Computed values

rock-salt LaP [Fm-3m]
functional: rVV10
enthalpy of formation: -1.60 eV/atom
measured: formation enthalpy -72.2 kcal/mol (NaCl type)

AuPt2Sr4 [R-3m]
functional: r²SCAN
unscreened plasma energy of the conduction electrons: 2.87 eV
first (lowest) plasmon energy: 9.97 eV
αs (opaque sample): 48 %
luminous transmittance T_lum for a 10 nm thin film: 48 %
width of the hyperbolic region: 0.00 eV
average interband ε₂ between 800 and 2500 nm: 31

Sc6TeO12 [R-3], N on O's site, site 18f at 0.03 0.19 0.88
functional: r2SCAN with HSE06 band edges
remark: further charges may be stable
ZPL position for electron capture by a center of charge 0: 3.30 eV
mean energy of the phonons coupled to electron capture by a center of charge 0: 57 meV

C14H16F2O2 [P-1]
functional: r2SCAN+rVV10 shifted to the HSE06 gap
refractive index n (λ → ∞): 1.66
ε∞: 2.76
index of refraction at 589 nm: 1.69
long-wavelength birefringence: 0.209
Δn at 589 nm: 0.234
Abbe value: 35

Tl2ZrAs2O8 [P-3]
functional: r²SCAN
K0: 41 GPa

C10H9Cl3IO4S4 [P-1]
functional: r2SCAN+rVV10
mean atomic volume: 13.5 Å³ per atom

MgCdSe2 [Pc]
functional: r2SCAN+rVV10
Cd 4d PDOS per atom integrated over occupied states: 10
occupied Cd 4d band center relative to the valence band maximum: -7.75 eV
Se 4p PDOS per atom integrated over occupied states: 5.3
occupied Se 4p band center relative to the valence band maximum: -1.84 eV

CsMnAs [P4/nmm]
functional: r2SCAN+rVV10
Cs root mean square displacement (1D RMSD) at 0 K: 0.046 Å
Mn root mean square displacement (1D RMSD) at 0 K: 0.048 Å
As root mean square displacement (1D RMSD) at 0 K: 0.044 Å

LuMg3 [Fm-3m]
functional: r²SCAN
density of states within about 0.2 eV of the Fermi energy: 0.420 states/eV per atom
avg. Fermi velocity vF: 7.866 10⁵ m/s

AlNb6Te [Pm-3]
functional: r²SCAN
Tc with μ* = 0.10: 27 K
Tc with μ* = 0.16: 21 K

Cu2RbFrTe2 [Cm]
functional: r2SCAN+rVV10
conduction-band density-of-states effective mass: 0.26 m0
effective density of states for electrons at T = 300 K: 3.4e+18 cm⁻³
CB1–CB2 separation: 0.33 eV
hole mass: 0.49 m0
density-of-states mass md* for holes: 2.1 m0
effective density of states for holes at T = 300 K: 7.6e+19 cm⁻³

NiSi2 [Fm-3m]
functional: GGA-PBEsol
lowest zone-center optical phonon frequency (negative if imaginary): 310.3 1/cm
electron-phonon mass enhancement parameter λ: 0.269
electronic MFP λe (T = 300 K): 13.48 nm

PbAg2O2 [C2/c]
functional: GGA-PBEsol
lowest zone-center optical phonon frequency (negative if imaginary): 38.23 1/cm
mean electronic dielectric constant ε∞: 8.292
direction-averaged n(0): 2.880

Hg3SbAs2P3 [Cm]
functional: r2SCAN+D3(BJ)
enthalpy of formation: 0.08 eV/atom

PdIn [P213]
functional: r²SCAN
mean atomic volume: 17.9 Å³ per atom

C8H7ClO2Ru [P-1], at 2 GPa
functional: r2SCAN+rVV10
remark: doubtful
hole eff. mass (directional harmonic avg.): 3.975 m0

TiNb3P6O24 [P1]
functional: r2SCAN+U
P–O nearest-neighbor distance: 1.49 Å
Nb–O nearest-neighbor distance: 1.94 Å
Ti–O nearest-neighbor distance: 1.98 Å

Bi3Pt2Te [P2_1]
functional: r2SCAN+rVV10
orbital-resolved DOS at EF for Pt 5d (eV⁻¹ per Pt atom): 0.35
orbital-resolved DOS at EF for Bi 6s (eV⁻¹ per Bi atom): 0.066
orbital-resolved DOS at EF for Bi 6p (eV⁻¹ per Bi atom): 0.33
orbital-resolved DOS at EF for Te 5s (eV⁻¹ per Te atom): 0.049
orbital-resolved DOS at EF for Te 5p (eV⁻¹ per Te atom): 0.46

BeCdSn2P4 [I-4]
functional: r²SCAN
theoretical VBM–CBM gap: 1.17 eV

CoNi [P-3m1], (10-11) surface, 8.2 Å film
functional: r²SCAN
E_surf: 2.89 J/m2

Mg3Al14O24 [Cm], Mg vacancy, site 2a at 0.51 0 0.76
functional: r2SCAN with HSE06 band edges
transition level ε(−2/−1) measured from the VBM: 2.07 eV
transition level ε(−2/−1) measured down from the CBM: 4.36 eV

Hg3BeTe4 [P-4m2]
functional: N12-SX
theoretical VBM–CBM gap: 0.52 eV

InMg2AgSe4 [Cm], silver-on-magnesium antisite defect, site 2a at 0.23 0 0.58
functional: r2SCAN+rVV10 with HSE06 band edges
remark: further charges may be stable
transition level ε(−1/0) measured from the VBM: 0.39 eV
transition level ε(−1/0) measured down from the CBM: 0.77 eV

TaZrOx glass (Ta:Zr = 54:46)
functional: r2SCAN with HSE06's shift
remark: a learned potential made the glass
theoretical Tauc band gap: 4.761 eV
index of refraction at 633 nm: 2.185

CoRbSeCl6 [P1]
functional: r2SCAN+U+rVV10
convex hull distance ΔE_hull: 110 meV atom⁻¹
ρ_calc: 2.87 g/cm^3

Ga3Li4Si3O12Cl sodalite, at 600 K
functional: r²SCAN
median mean free path of heat carriers: 36 nm
median group velocity of heat-carrying phonons: 2.9 km/s
thermal-conductivity-weighted median phonon lifetime: 12 ps

zinc-blende GaSb [F-43m]
functional: Boltzmann equation in r2SCAN+rVV10
wave-like tunneling fraction of the lattice thermal conductivity at 300 K from the Boltzmann transport equation with r2SCAN: 0.43 %
ratio of largest to smallest principal lattice thermal conductivity at 300 K from the phonon Boltzmann equation at the r²SCAN level: 1.00
lattice thermal conductivity along the least conductive direction at 300 K (BTE, r2SCAN): 37.55 W/m-K
mean ratio of phonon line width to phonon frequency at 300 K (DFT-BTE, r2SCAN): 0.48 %
average lattice thermal conductivity at 300 K (r2SCAN+rVV10): 37.55 W/m-K
measured: thermal conductivity 33 W/(m K) (zincblende, 298 K)

V4O3F9 [P1]
functional: r2SCAN+U
V 3d PDOS per atom integrated over occupied states: 2.9
occupied V 3d band center relative to the valence band maximum: -3.55 eV
O 2p PDOS per atom integrated over occupied states: 4.6
occupied O 2p band center relative to the valence band maximum: -3.99 eV
F 2p PDOS per atom integrated over occupied states: 5.6
occupied F 2p band center relative to the valence band maximum: -4.96 eV

BeNa2B2O5 [C2/c], hydrogen in an interstitial position
functional: r2SCAN with HSE06 band edges
transition level ε(−1/+1) measured from the VBM: 4.03 eV
transition level ε(−1/+1) measured down from the CBM: 2.73 eV

HfLi2Cl6 [R-3], freestanding sheet, 1 layer
functional: rVV10
VBM depth below vacuum: 8.22 eV

MnLiSb [P4/nmm]
functional: r²SCAN
K0: 38 GPa

CuBaSb [P-6m2]
functional: AM05
mean atomic volume: 28.1 Å³ per atom